Ac<sub>3</sub>RuO<sub>8</sub> in C2/m, monoclinic / r²SCAN / mean Bader basin volume V<sub>Bader</sub> of Ac: 21.0 Å³ / mean Bader basin volume V<sub>Bader</sub> of Ru: 9.1 Å³ / mean Bader basin volume V<sub>Bader</sub> of O: 13.6 Å³
AuSc<sub>2</sub>NpO<sub>8</sub> in C2/m, monoclinic / r²SCAN / mean Bader basin volume V<sub>Bader</sub> of Au: 16.6 Å³ / mean Bader basin volume V<sub>Bader</sub> of Sc: 8.8 Å³ / mean Bader basin volume V<sub>Bader</sub> of Np: 13.1 Å³ / mean Bader basin volume V<sub>Bader</sub> of O: 13.5 Å³
SrCaSn<sub>2</sub>Cl<sub>8</sub> in P-1, triclinic / r²SCAN+rVV10 / mean Bader basin volume V<sub>Bader</sub> of Sr: 19.4 Å³ / mean Bader basin volume V<sub>Bader</sub> of Ca: 13.5 Å³ / mean Bader basin volume V<sub>Bader</sub> of Sn: 24.1 Å³ / mean Bader basin volume V<sub>Bader</sub> of Cl: 33.7 Å³
FeAgTlBr₄ in I4̄ / r²SCAN+U+rVV10 / mean Bader basin volume V<sub>Bader</sub> of Tl: 31.7 Å³ / mean Bader basin volume V<sub>Bader</sub> of Ag: 22.7 Å³ / mean Bader basin volume V<sub>Bader</sub> of Fe: 15.5 Å³ / mean Bader basin volume V<sub>Bader</sub> of Br: 37.0 Å³